Simulation summary

Q: What does SOGGA give for Ga6As5N (P31m)?
A: The unit cell volume is 241.1 Å³, the number of formula units Z is 1 and the volume per atom is 20.09 Å³.

Task: estimate the SevenNet-l3i5 (machine-learned potential) result for intermetallic WCo2Pt (I-4m2).
Answer: unit cell volume (8 atoms) 104.3 Å³

Task: estimate the r2SCAN+rVV10 result for C4H4I2 (P-1).
Answer: unit cell volume (20 atoms) 324.4 Å³

Task: estimate the MACE-MPA-0 (machine-learned potential) result for rhombohedral double perovskite Ba2BiSbO6.
Answer: unit cell volume (hexagonal axes) 489.5 Å³ and number of atoms in the cell 30

Task: estimate the r2SCAN result for intermetallic BaAg2In2 (I4/mmm).
Answer: unit cell volume (10 atoms) 270.2 Å³

Task: estimate the r2SCAN result for Gd4In2O9 (C2/m).
Answer: unit cell volume 413.4 Å³, number of atoms in the cell 30 and volume per atom 13.78 Å³

Q: What does MACE-MPA-0+D3(BJ) (machine-learned potential) give for the magnesium cadmium zinc oxide Mg2CdZnO4 (I-42m)?
A: The unit cell volume (16 atoms) is 207.1 Å³ and the volume per atom is 12.95 Å³.

Q: What does r2SCAN+rVV10 give for Fr2PdBr2Cl2 (Cmmm)?
A: The unit cell volume (14 atoms) is 559.0 Å³.

Q: What does PBEsol give for cubic lead titanate?
A: The unit cell volume (5 atoms) is 60.09 Å³.

Q: What does r2SCAN give for Ca3SiBr (P3m1)?
A: The unit cell volume is 159.4 Å³ and the number of formula units Z is 1.

Q: What does r2SCAN give for K4Cl3Br (R-3m)?
A: The unit cell volume (hexagonal axes) is 775.9 Å³, the number of formula units Z is 3 and the volume per atom is 32.33 Å³.

Q: What does r2SCAN give for BeTi(PO4)2 (C2)?
A: The unit cell volume (24 atoms) is 332.9 Å³ and the volume per atom is 13.87 Å³.

Task: estimate the r2SCAN result for Ba2SrRu3O9 (R-3m).
Answer: unit cell volume (hexagonal axes, 45 atoms) 604.5 Å³ and volume per atom 13.43 Å³

Task: estimate the PET-OMat-S (machine-learned potential) result for TiTaCN (P31m).
Answer: unit cell volume (Z = 3) 138.0 Å³

Q: What does PET-OMat-S (machine-learned potential) give for Mg3Sc2Ru (P4/mmm)?
A: The unit cell volume is 127.2 Å³ and the number of formula units Z is 1.

Task: estimate the r2SCAN result for TlTi2OTe2 (P4/mmm).
Answer: unit cell volume (6 atoms) 141.4 Å³

Task: estimate the r2SCAN result for the tantalum nitride Ta3N4 (Pnma).
Answer: unit cell volume 294.8 Å³ and number of atoms in the cell 28

Task: estimate the vdW-DF result for intermetallic MnPtCu2 (P4/mmm).
Answer: unit cell volume 56.91 Å³ and number of formula units Z 1

Task: estimate the r2SCAN result for the magnesium aluminum boride Mg2AlB6 (P6/mmm).
Answer: unit cell volume (Z = 2) 163.6 Å³

Task: estimate the PBE result for La2(CN2)3 (C2/m).
Answer: unit cell volume (Z = 2) 439.1 Å³ and volume per atom 19.96 Å³

Q: What does r2SCAN give for intermetallic Ni4Hg2ZnAl2 (I4/mmm)?
A: The unit cell volume (Z = 2) is 245.9 Å³ and the volume per atom is 13.66 Å³.

Q: What does r2SCAN+rVV10 give for the lead bismuth telluride Pb2Bi2Te5 (P-3m1)?
A: The unit cell volume (Z = 1) is 317.1 Å³.

Q: What does PBEsol+D3(BJ) give for BaCu2GeS4 (I-42m)?
A: The unit cell volume (Z = 2) is 319.0 Å³.

Task: estimate the rev-vdW-DF2 result for the sodium magnesium antimonide NaMgSb (P4/nmm).
Answer: unit cell volume (6 atoms) 163.9 Å³

Q: What does PET-MAD-S 1.6 (machine-learned potential) give for yttrium orthoaluminate perovskite?
A: The unit cell volume (Z = 4) is 203.7 Å³.

Task: estimate the HSE06 result for the titanium vanadium oxide Ti3VO8 (Immm).
Answer: unit cell volume 243.3 Å³ and number of atoms in the cell 24

Q: What does r2SCAN+U give for the copper vanadium fluoride CuVF7 (P2_1/m)?
A: The unit cell volume is 252.9 Å³ and the number of atoms in the cell is 18.

Q: What does r2SCAN+U give for the actinium nickel rhenium oxide AcNiReO6 (P312)?
A: The unit cell volume (9 atoms) is 124.7 Å³.

Q: What does PET-OMat-S (machine-learned potential) give for kappa-Fe3AlC (Pm-3m)?
A: The unit cell volume is 52.10 Å³ and the number of atoms in the cell is 5.

Q: What does PBE give for the zirconium hafnium nitride ZrHf5N6 (C2/m)?
A: The unit cell volume (24 atoms) is 281.7 Å³.

Q: What does PBEsol give for intermetallic Zr4Cd (I4/mmm)?
A: The unit cell volume (Z = 2) is 216.9 Å³.

Task: estimate the r2SCAN result for Fe3GaB4 (Pmmm).
Answer: unit cell volume 68.72 Å³ and number of atoms in the cell 8